DFT results

compound	symmetry	theory	result
MgIrZn4 intermetallic	P6/mmm	DFT (r2SCAN)	average net Bader charge per Mg atom 1.62 e; average net Bader charge per Ir atom -1.39 e; average net Bader charge per Zn atom -0.06 e
silver chromium fluoride AgCrF4	Pmna	r²SCAN+U	average net Bader charge per Ag atom 0.82 e; average net Bader charge per Cr atom 2.08 e; average net Bader charge per F atom -0.72 e
TaMnRuIr	F-43m	DFT (r2SCAN)	average net Bader charge per Ta atom 1.52 e; average net Bader charge per Mn atom 0.81 e; average net Bader charge per Ru atom -0.79 e; average net Bader charge per Ir atom -1.54 e
TiVMoAl intermetallic	F-43m	DFT (r2SCAN)	average net Bader charge per Ti atom 1.09 e; average net Bader charge per V atom 0.43 e; average net Bader charge per Mo atom -1.26 e; average net Bader charge per Al atom -0.26 e
Dy2Te4SO14	P-1	DFT (r2SCAN)	average net Bader charge per Dy atom 2.31 e; average net Bader charge per Te atom 2.43 e; average net Bader charge per S atom 4.08 e; average net Bader charge per O atom -1.32 e
zirconium cobalt silicide ZrCoSi2	Immm	DFT (r2SCAN)	average net Bader charge per Zr atom 1.62 e; average net Bader charge per Co atom -1.23 e; average net Bader charge per Si atom -0.20 e
palladium scandium fluoride Pd2ScF8	C2/m	DFT (r2SCAN)	average net Bader charge per Pd atom 1.44 e; average net Bader charge per Sc atom 2.27 e; average net Bader charge per F atom -0.64 e
sodium manganese nitride Na4MnN3	C2/c	DFT (r2SCAN)	average net Bader charge per Na atom 0.84 e; average net Bader charge per Mn atom 1.07 e; average net Bader charge per N atom -1.47 e
indium selenide In2Se5	I4/m	r²SCAN+rVV10	average net Bader charge per In atom 1.15 e; average net Bader charge per Se atom -0.46 e
BaPtAgSn2 intermetallic	P4/nmm	DFT (r2SCAN)	average net Bader charge per Ba atom 1.29 e; average net Bader charge per Pt atom -1.34 e; average net Bader charge per Ag atom -0.42 e; average net Bader charge per Sn atom 0.24 e
tantalum niobium gallium boride TaNbGaB	P-3m1	DFT (r2SCAN)	average net Bader charge per Ta atom 1.25 e; average net Bader charge per Nb atom 1.16 e; average net Bader charge per Ga atom -0.70 e; average net Bader charge per B atom -1.72 e
BaSr4Ga2 intermetallic	Cmmm	DFT (r2SCAN)	average net Bader charge per Ga atom -1.63 e
copper palladium oxide CuPd3O6	Cmmm	r²SCAN+U	average net Bader charge per Cu atom 1.26 e; average net Bader charge per Pd atom 1.33 e; average net Bader charge per O atom -0.87 e
barium palladium oxide Ba6Pd5O15	C2	DFT (r2SCAN)	average net Bader charge per Ba atom 1.61 e; average net Bader charge per Pd atom 1.26 e; average net Bader charge per O atom -1.06 e
vanadium manganese germanide V5Mn6Ge	Cmmm	DFT (r2SCAN)	average net Bader charge per V atom 0.59 e; average net Bader charge per Mn atom -0.34 e; average net Bader charge per Ge atom -0.89 e
ordered ZrSe0.5S1.5	Pmn21	r²SCAN+rVV10	average net Bader charge per Zr atom 2.15 e; average net Bader charge per Se atom -0.99 e; average net Bader charge per S atom -1.11 e